First-principles data

| Compound | Space group | Case | Method | Calculated band gap [eV] |
|---|---|---|---|---|
| tetragonal Mg2HgZn2Te5 | I-4m2, No. 119 | P = 1.5 GPa | HSE06 hybrid DFT | 2.0 |